DFT results

DFT (PBEsol) gives At₂Cl₂Cs₂Ge [No. 139] an orientationally averaged effective hole mass (harmonic average) of 0.408 m_0, a G_Hill of 6.41 GPa, a polycrystalline Young's modulus (Hill) of 16.99 GPa, an elastic stiffness c11 of 37.01 GPa and an elastic stiffness c12 of 14.81 GPa.
DFT (PBEsol) gives AgAu₄PdSn₂ [No. 6] (Pm site ordering, fraction of unlike pairs = 67%) a V/N of 18 Å^3/atom.
HSE06 hybrid DFT gives C₁₂H₁₂CuN₁₂ [No. 15] a calculated band gap of 2.7 eV.
r2SCAN meta-GGA predicts that Mn₅TaV₄ [No. 123] has a ρλ product along the least favorable axis of 83.4 ×10⁻¹⁶ Ω m².
r2SCAN+rVV10 predicts that Dy₄Se₃(01-15) [No. 166] has a surface formation energy of 0.9 J m-2.
r2SCAN shifted to the HSE06 gap predicts that Bi₂La₂O₁₂Ti₃ [No. 42] has a refractive index n along [100] at λ = 589 nm of 2.35, a refractive index n along [010] at λ = 589 nm of 2.35 and a refractive index n in the crystallographic c direction at λ = 589 nm of 2.37.
HSE06 hybrid DFT gives Au₅Sb [No. 12] a calculated band gap in the presence of spin-orbit coupling of 0.00 eV.
r2SCAN meta-GGA gives Co₅Sb₅V₄ [No. 82] (temperature: 600 K) a cubic force at classical thermal amplitudes (% of harmonic) of 18, a four-phonon scattering as a percentage of all scattering of heat-carrying phonons of 5 and a Wigner coherence term as a percentage of total κ_L of 4.
r2SCAN+rVV10 with HSE06 band edges gives an aluminum dopant on a tin site in Se₄SnZn₂ [No. 82] (at the allowed chemical potentials that minimize its formation energy) (remark: further charges may be stable) a formation energy (E_F = E_g/2) of 0.24 eV.
r2SCAN+U gives CrF₈H₂Na₂ [No. 12] an electric field gradient V_zz at Na of 0.39 ×10²¹ V/m², a η of the EFG at Na of 0.04, a magnitude of the Na quadrupole coupling constant of 0.971 MHz, a highest zero-field quadrupole resonance frequency of the Na nuclei of 0.486 MHz, an electric field gradient V_zz at Cr of -8.65 ×10²¹ V/m² and a η of the EFG at Cr of 0.03.
PBEsol+DMFT gives HfMoN₃W [No. 44] (under 7.5 GPa pressure) a calculated band gap of 0.0 eV.
r2SCAN+U gives CrO₆Sr₂V [No. 225] (temperature: 600 K) a κ_ph of 4.5 W/(m K), an isotope-pure lattice thermal conductivity (LTC) of 4.5 W/(m K), a phonon thermal conductivity κ_ph in grains of size 100 nm of 3.8 W/(m K), a lattice thermal diffusivity of 1.3 mm²/s, a C_V of 3.42 MJ/(m³ K) and a specific-heat-weighted anharmonic phonon linewidth in percent of frequency of 5.3.
r2SCAN+rVV10 gives Sr2ZnBiSb [Cmc21] an energy above the hull (EAH) of 21 meV/atom, a cohesive energy of 3.10 eV atom⁻¹, a crystal density of 5.87 g/cc and an energy of formation including the spin-orbit interaction of -0.908 eV atom⁻¹.
r2SCAN meta-GGA predicts that Cu₄GeIn [No. 216] has a λ at the reflectance dip of 520 nm and a reflectance at the dip minimum of 65 %.
r2SCAN+D4 gives ordered ZnSe₀.₅S₀.₅ [No. 115] a modulus of rigidity (G) of 33 GPa and an E of 86 GPa.
r2SCAN+U gives Sr4CoMn2O9 [P1] an energy above the hull (EAH) of 0.0 meV/atom and a crystal density of 5.33 g/cc.